Simulation summary

Compound	Space group	Case	Theory	Remark	Result
tetragonal TiV2Sb	P42/mmc, #131	-	DFT-PBEsol	-	electronic DOS in a window of about ±0.2 eV centered on the Fermi energy 1.253 states/eV per atom
BaPd2Sb2	I4/mmm	+1.2% uniaxial strain along [100]	HSEsol	-	electronic DOS in a window of about ±0.2 eV centered on the Fermi energy 0.361 states/eV per atom
orthorhombic MoTa2NbC4	Pmmm, #47	-	DFT-PBEsol	-	electronic DOS in a window of about ±0.2 eV centered on the Fermi energy 0.396 states/eV per atom; Voigt–Reuss–Hill shear modulus 222.8 GPa; polycrystalline Young's modulus (Hill) 549.0 GPa; Poisson's ratio (Hill) 0.232; polycrystalline longitudinal sound velocity 7.435 km s⁻¹; polycrystalline transverse sound velocity 4.393 km s⁻¹
hexagonal Zr6GaSi	P-6m2, #187	-	SCAN	-	electronic DOS in a window of about ±0.2 eV centered on the Fermi energy 0.580 states/eV per atom
Ca2PdAu	-	(110)-oriented slab, ca. 10 Å thick	optB88-vdW	-	electronic DOS in a window of about ±0.2 eV centered on the Fermi energy 0.436 states/eV per atom
TaMoW6	Cmmm	-	DFT-PBEsol	doubtful	electronic DOS in a window of about ±0.2 eV centered on the Fermi energy 0.400 states/eV per atom
trigonal Nb2C	P-3m1, #164	ε_biax = -1% in the (11-20) plane	vdW-DF2	-	electronic DOS in a window of about ±0.2 eV centered on the Fermi energy 0.436 states/eV per atom; mean carrier speed at the Fermi energy 2.955 10⁵ m/s; strain energy 3.934 meV per atom; average in-plane normal stress (+ tensile, − compressive) -4.150 GPa
T′-phase La2CuO4	-	ε_biax = -1% in the (001) plane	vdW-DF3-opt1	-	electronic DOS in a window of about ±0.2 eV centered on the Fermi energy 0.114 states/eV per atom; strain energy 3.225 meV per atom; average in-plane normal stress (+ tensile, − compressive) -3.390 GPa
Sr2Ir4CuSb3	P-4m2	-	SG4	-	electronic DOS in a window of about ±0.2 eV centered on the Fermi energy 0.512 states/eV per atom
tetragonal VCo4Al3	P4/mmm, #123	-	HISS	doubtful: the cell isn't fully relaxed	electronic DOS in a window of about ±0.2 eV centered on the Fermi energy 0.375 states/eV per atom; spin polarization around the Fermi energy -16.35 %; highest spin magnetic moment among all atomic sites 1.672 μB
tetragonal Co3Al2Si	P4/mmm, #123	-	DFT-HSE06	-	electronic DOS in a window of about ±0.2 eV centered on the Fermi energy 0.237 states/eV per atom; spin polarization around the Fermi energy 19.51 %; highest spin magnetic moment among all atomic sites 0.868 μB
cubic RuCu2Ag	F-43m, #216	-	DFT-HSE06	-	electronic DOS in a window of about ±0.2 eV centered on the Fermi energy 0.355 states/eV per atom; spin polarization around the Fermi energy -40.33 %; highest spin magnetic moment among all atomic sites 2.102 μB
AgAl3	P4/nmm	-	WC	doubtful: the k-mesh, or the interpolation on it, may be too coarse	electronic DOS in a window of about ±0.2 eV centered on the Fermi energy 0.312 states/eV per atom
cubic MgLaAg2	Fm-3m, #225	-	vdW-DF-cx	-	electronic DOS in a window of about ±0.2 eV centered on the Fermi energy 0.883 states/eV per atom; mean carrier speed at the Fermi energy 4.137 10⁵ m/s
SrVCoP2	I-4m2	-	HLE17	-	electronic DOS in a window of about ±0.2 eV centered on the Fermi energy 0.491 states/eV per atom; spin polarization around the Fermi energy -32.12 %; highest spin magnetic moment among all atomic sites 1.897 μB
tetragonal SrHg2Mg2	I4/mmm, #139	-	r2SCAN+rVV10	-	electronic DOS in a window of about ±0.2 eV centered on the Fermi energy 0.516 states/eV per atom
ScPd2Ga4	R-3m	+2% uniaxial strain along [11-20]	DFT-PBEsol	-	electronic DOS in a window of about ±0.2 eV centered on the Fermi energy 0.329 states/eV per atom; strain energy 2.249 meV per atom; uniaxial stress (+ tensile, − compressive) 2.234 GPa
cubic SiSn(0 0 1) surface	I213, #199	10.7 Å film with H-terminated surfaces	DFT-r2SCAN	-	electronic DOS in a window of about ±0.2 eV centered on the Fermi energy 0.095 states/eV per atom; γ (relative to bulk and molecular H2) 0.001 J/m²
orthorhombic ZrPdGeSi	Pmn21, #31	using the ZrNiGeSi cell parameters	DFT-HSE06	-	electronic DOS in a window of about ±0.2 eV centered on the Fermi energy 0.187 states/eV per atom
tetragonal TiNi5Cu2(1 0 0) surface	I4/mmm, #139	5.4 Å slab	DFT-r2SCAN	-	electronic DOS in a window of about ±0.2 eV centered on the Fermi energy 0.850 states/eV per atom
tetragonal ScBiSe(1 1 0) surface	P4/nmm, #129	5.4 Å slab	DFT-r2SCAN	doubtful	electronic DOS in a window of about ±0.2 eV centered on the Fermi energy 0.599 states/eV per atom
fluorite-type PtAl2	-	+2.4% [111] uniaxial strain	MS1	-	electronic DOS in a window of about ±0.2 eV centered on the Fermi energy 0.387 states/eV per atom; mean carrier speed at the Fermi energy 10.05 10⁵ m/s; strain energy 4.343 meV per atom; uniaxial stress (+ tensile, − compressive) 3.175 GPa
MgYPt2	-	(110)-oriented slab, approximately 7 Å thick, with In on the outermost Mg sites	DFT-HSE06	-	electronic DOS in a window of about ±0.2 eV centered on the Fermi energy 0.270 states/eV per atom
hexagonal Mg3Y3CuSi2	P-62m, #189	-	DFT-HSE06	-	electronic DOS in a window of about ±0.2 eV centered on the Fermi energy 0.190 states/eV per atom
tetragonal FeAuNi	I4mm, #107	-	DFT-PBEsol	-	electronic DOS in a window of about ±0.2 eV centered on the Fermi energy 0.975 states/eV per atom; mean carrier speed at the Fermi energy 3.043 10⁵ m/s; spin polarization around the Fermi energy -66.68 %; Voigt–Reuss–Hill shear modulus 61.85 GPa; polycrystalline Young's modulus (Hill) 167.3 GPa; single-crystal elastic constant C11 269.7 GPa
Hf3Te	Pm-3m	-	DFT (LDA)	-	electronic DOS in a window of about ±0.2 eV centered on the Fermi energy 0.991 states/eV per atom; mean carrier speed at the Fermi energy 3.954 10⁵ m/s
cubic NbCo2Cu	Fm-3m, #225	ε_biax = -1.5% in the (001) plane	DFT-r2SCAN	-	electronic DOS in a window of about ±0.2 eV centered on the Fermi energy 0.329 states/eV per atom; mean carrier speed at the Fermi energy 3.579 10⁵ m/s; strain energy 1.554 meV per atom; average in-plane normal stress (+ tensile, − compressive) -1.092 GPa
orthorhombic V5Si	Cmmm, #65	-	DFT-PBEsol	-	electronic DOS in a window of about ±0.2 eV centered on the Fermi energy 0.957 states/eV per atom; Voigt–Reuss–Hill shear modulus 62.64 GPa; polycrystalline Young's modulus (Hill) 170.4 GPa; ħω_p (directional average) 3.379 eV; direction-averaged ρλ 12.08 10⁻¹⁶ Ω m²; Poisson's ratio (Hill) 0.360
cubic ZrGa6	Fm-3m, #225	-	OFR2	-	electronic DOS in a window of about ±0.2 eV centered on the Fermi energy 0.450 states/eV per atom
rhombohedral Mg2SbN	R-3m, #166	-	DFT-r2SCAN	-	electronic DOS in a window of about ±0.2 eV centered on the Fermi energy 0.109 states/eV per atom
rhombohedral Ti4Ir2Co	R-3m, #166	-	DFT-r2SCAN	-	electronic DOS in a window of about ±0.2 eV centered on the Fermi energy 0.674 states/eV per atom; spin polarization around the Fermi energy 31.76 %; highest spin magnetic moment among all atomic sites 1.461 μB
hexagonal WTiS2Se2	P-6m2, #187	-	GFN1-xTB (tight binding)	doubtful: it relaxed to a cell whose proportions differ from the given one's by over 8%	electronic DOS in a window of about ±0.2 eV centered on the Fermi energy 0.823 states/eV per atom